Calculated properties

| formula | functional | cell volume V (Z = 4) [Å³] | volume per atom [Å³] |
|---|---|---|---|
| rock-salt silver monochloride | SCAN | 168.7 | 21.09 |